Compound  Symmetry  System  Functional  Remark  Result
CsGdS2  R-3m, No. 166  (0001) facet, top layer a half-occupied layer of Cs, then S, from the bulk band edges  r²SCAN+rVV10  -  surface electron affinity χ -0.48 eV
HRbS  Cmcm, No. 63  at 6 GPa  DFT-HSE06  -  calculated minimum direct band gap 4.221 eV
Au  -  -  DFT-r2SCAN  -  reflectance at 450 nm 42 %; reflectance at 550 nm 47 %; reflectance at 633 nm 92 %; reflectance at 650 nm 94 %
C3Hf2W2  C2/m, No. 12  -  DFT-r2SCAN  -  bare plasma frequency ωpl 4.23 eV; rms Fermi velocity ⟨v_F²⟩^(1/2) 4.94 ×10⁵ m/s; ρ·λ 14.6 ×10⁻¹⁶ Ω m²; minimum plasma frequency 3.70 eV; plasma frequency along the direction where it is highest 4.79 eV; ρλ along the most favorable axis 11.7 ×10⁻¹⁶ Ω m²
NbRhSn  F-43m, No. 216  -  DFT-HSE06  -  calculated minimum direct energy gap 1.55 eV; calculated E_gap with SO coupling 1.28 eV; calculated SOC-corrected minimum direct gap 1.45 eV
Ti2N(210) [P42/mnm] on top of PrOI(001) [P4/nmm]  -  -  r²SCAN+rVV10  this method failed a lab check: work of separation  work per unit area to separate the interface into two free surfaces 0.580 J/m2
HgMgP4Si2  I-4, No. 82  holes  r²SCAN + SOC  -  Seebeck coefficient at 600 K and a carrier concentration of 1e+18 cm⁻³ 754 μV/K; Seebeck coefficient at 600 K and a carrier concentration of 1e+19 cm⁻³ 556 μV/K; Seebeck coefficient at 600 K and a carrier concentration of 1e+20 cm⁻³ 359 μV/K; Seebeck coefficient at 600 K and a carrier concentration of 1e+21 cm⁻³ 170 μV/K
α-quartz SiO2  P3221  C on Si's site next to C on Si's site  PBE0  -  binding energy ((C_{Si}–C_{Si})^{+} from C_{Si}^{0} + C_{Si}^{+}, energy cost of separating the pair) 1.13 eV
AgSnTm  P63mc, No. 186  -  r²SCAN + SOC  The undoped crystal's own electrons and holes change the coefficient by 10 μV/K or more up to 10²⁰ per cm³ at 300 K, up to 10²¹ at 600 K and up to 10²¹ at 900 K, and the second set's often at heavier doping and lower temperature too. Those values, of which some even have their sign reversed, hang on the overlap, and on giving electrons and holes the same relaxation time. r2SCAN can close a real gap. In the DFT code and without spin-orbit coupling, HSE06 gives these bands no gap  intrinsic Seebeck coefficient along the a axis at 300 K -14 μV/K; intrinsic Seebeck coefficient along the a axis at 600 K -25 μV/K; intrinsic Seebeck coefficient along the a axis at 900 K -32 μV/K; intrinsic c-axis thermopower at 300 K -14 μV/K; intrinsic c-axis thermopower at 600 K -24 μV/K; intrinsic c-axis thermopower at 900 K -28 μV/K
Bi4GeSnTe8  Cm, No. 8  uniaxially strained by +3% along [010]  r²SCAN+rVV10  -  calculated minimum direct band gap 0.245 eV
Co3Li2MnO8  C2/m, No. 12  -  r²SCAN+U  -  energy above the convex hull 7 meV/atom; density ρ 4.84 g cm⁻³
AgAlO2  Pna21  -  r²SCAN shifted to the HSE06 gap  -  calculated absorption onset energy minus bandgap 0.50 eV; absorption threshold for vertical transitions at α = 10 μm⁻¹ 5.05 eV; α_dir(589 nm) 0.00 per μm; limiting efficiency of a 0.5-micrometre-thick solar cell based on the direct absorption spectrum 5.7 %
Li2Mn3SbO8  P-1  -  r²SCAN+U  -  number of 2p electrons per oxygen atom in filled states 5.1; mean energy of the filled oxygen 2p states measured from the valence band edge -3.84 eV
δ-MoN  P63mc, No. 186  -  r²SCAN+rVV10  -  energy width of the hyperbolic regime 0.00 eV; C* value in CIELAB colour space 4; perceptual lightness L* 78; a* 3; b* value 3; lowest principal plasma energy 3.40 eV
SnBSe3  P1  at 600 K  r²SCAN+rVV10  -  median MFP of heat-carrying phonons 16 nm; v_median of heat-carrying phonons 1.8 km/s; median relaxation time of heat-carrying phonons 8.1 ps
Hf2TiN3  I4/mmm  -  DFT-r2SCAN  -  shear modulus μ 168 GPa; E-modulus 418 GPa
O3VY  Pnma, No. 62  Y 3d5/2 core level  DFT-HSE06  -  core-level binding energy referenced to the VBM 155.31 eV
BaLaFeO4  Pnma  -  r²SCAN+U  -  magnitude of CQ(La) 43.4 MHz; max. NQR freq. (La) 9.29 MHz; zz component of the Fe electric-field-gradient tensor in its principal axis system 5.98 ×10²¹ V/m²; (Vxx − Vyy)/Vzz at the Fe site 0.31
As3BiP2Sc6  C2/m, No. 12  -  DFT-r2SCAN  -  imaginary part of the dielectric constant due to interband transitions at 0.5 eV 7.8; imaginary part of the dielectric constant due to interband transitions at 0.75 eV 5.2; imaginary part of the dielectric constant due to interband transitions at 1 eV 9.9; imaginary part of the dielectric constant due to interband transitions at 1.25 eV 14; imaginary part of the dielectric constant due to interband transitions at 1.5 eV 14; imaginary part of the dielectric constant due to interband transitions at 2 eV 14
Bi2Th  P4/nmm, No. 129  -  r²SCAN+rVV10  -  D(EF) 0.35 per eV per atom
CuInS2  Pna21, No. 33  holes  r²SCAN + SOC  The undoped crystal's own electrons and holes change the coefficient by 10 μV/K or more up to 10¹⁹ per cm³ at 600 K and up to 10²⁰ at 900 K, and the second set's often at heavier doping and lower temperature too. Those values, of which some even have their sign reversed, hang on the gap, and on giving electrons and holes the same relaxation time. r2SCAN usually makes a gap too narrow. HSE06 gives these bands a gap of 1.21 eV  Seebeck coefficient at 900 K and a carrier concentration of 1e+18 cm⁻³ -176 μV/K; Seebeck coefficient at 900 K and a carrier concentration of 1e+19 cm⁻³ 17 μV/K; Seebeck coefficient at 900 K and a carrier concentration of 1e+20 cm⁻³ 337 μV/K; Seebeck coefficient at 900 K and a carrier concentration of 1e+21 cm⁻³ 168 μV/K
C8H8O3  Cc, No. 9  -  r²SCAN + SOC  -  spin-orbit-induced spin splitting in the valence band 0.00 meV; magnitude of the conduction-band spin splitting 0.00 meV
CuGeP3Si  Cm, No. 8  -  DFT-r2SCAN  -  dω_max/dP 6.2 cm-1/GPa; Grüneisen parameter of the highest-frequency mode 1.21; lowest mode gamma of vibrations at 50 cm-1 or higher -1.6; K 98 GPa
Br2Cl3IRb2S  Fmm2, No. 42  -  PBEsol+D3(BJ)  doubtful: it includes the strain energy of another functional's geometry  heat of formation -1.17 eV per atom